{"formula": "ZrTiB4", "sg": "P6/mmm", "case": "1 + 1 superlattice", "xc": "PBEsol", "electrons' mean free path at 300 K [nm]": 44.60}